DFT results

| formula | space group | method | result |
|---|---|---|---|
| In3AlAs2P2 | Fmm2, No. 42 | DFT-LDA | unit cell volume 785.6 Å³; number of atoms in the cell 32 |
| Tl3OBr | Pm-3m | r2SCAN+rVV10 | unit cell volume 139.3 Å³; number of formula units Z 1 |
| Bi4S4BrCl3 | Pm, No. 6 | PET-MAD-S 1.6+D3(BJ) (machine-learned potential) | unit cell volume 314.5 Å³; number of atoms in the cell 12 |
| SrRu2GeP | I4mm | DFT (PBEsol) | unit cell volume (Z = 2) 177.8 Å³ |
| NbMo | Pm-3m, No. 221 | optB88-vdW | unit cell volume (2 atoms) 33.72 Å³ |
| LaMn2Ag3 | P6/mmm | DFT (PBE) | unit cell volume 125.7 Å³; number of formula units Z 1 |
| HfTiS4 | C2/m, No. 12 | DFT-LDA | unit cell volume 225.2 Å³; number of formula units Z 2 |
| W2S3Se | Pmc21 | PBE+D3(BJ) | unit cell volume 216.2 Å³; number of atoms in the cell 12 |